DFT results

According to Stillinger-Weber (force field), Zn3HgS4 (P-43m) has a mixing enthalpy with respect to F-43m ZnS and F-43m HgS of 9.134 meV per atom.